Simulation summary

- Co3Cu3Sb2 (space group Amm2): PET-OMat-S (machine-learned potential) volume of the unit cell 217.1 Å³, number of atoms in the cell 16
- Ag11Mg11Fe3AlO3F39 (space group P3): r2SCAN volume of the unit cell 795.6 Å³, number of formula units Z 1, volume per atom 11.70 Å³
- La₂UN₄ (lanthanum uranium nitride) (space group Pbam): r2SCAN volume of the unit cell 226.8 Å³, number of atoms in the cell 14, volume per atom 16.20 Å³
- Ba-Al compound Ba₂Al (space group C2/m): PBEsol volume of the unit cell 544.7 Å³, number of formula units Z 4, volume per atom 45.39 Å³
- BaMg6O(PO4)4 (space group R-3m): r2SCAN volume of the unit cell (hexagonal axes) 909.7 Å³, number of atoms in the cell 84, volume per atom 10.83 Å³
- CuZnO₂ (copper zinc oxide) (space group P6̄m2): MACE-MPA-0 (machine-learned potential) volume of the unit cell (4 atoms) 45.48 Å³
- boron phosphide (space group P6̄m2): PBEsol volume of the unit cell 20.36 Å³, number of atoms in the cell 2
- cobalt sulfarsenide (space group Pmn2₁): PBEsol volume of the unit cell 85.55 Å³, number of atoms in the cell 6, volume per atom 14.26 Å³
- Ca3Cr2H12 (space group P-3m1): r2SCAN volume of the unit cell (Z = 1) 175.6 Å³, volume per atom 10.33 Å³
- LuV3O9 (space group P21/m): PBE+U volume of the unit cell (26 atoms) 282.9 Å³
- Sn₃Si₅ (tin silicide) (space group P4̄3m): GFN1-xTB (tight binding) volume of the unit cell 204.7 Å³, number of formula units Z 1, volume per atom 25.59 Å³
- hcp cadmium (space group P6₃/mmc): MS2 volume of the unit cell 41.82 Å³, number of atoms in the cell 2
- Cd₃HgTeSe₃ (space group R3m): r2SCAN+rVV10 volume of the unit cell (hexagonal axes) 719.8 Å³, number of atoms in the cell 24
- Sb₂IBrF₄ (space group Pm): r2SCAN+rVV10 volume of the unit cell (Z = 1) 190.2 Å³
- BaSr3Ir4 (space group Pm): BEEF-vdW volume of the unit cell 235.4 Å³, number of formula units Z 1, volume per atom 29.42 Å³
- ZrCoSi₂ (zirconium cobalt silicide) (space group R3̄m): MS2 volume of the unit cell (hexagonal axes) 171.9 Å³, number of atoms in the cell 12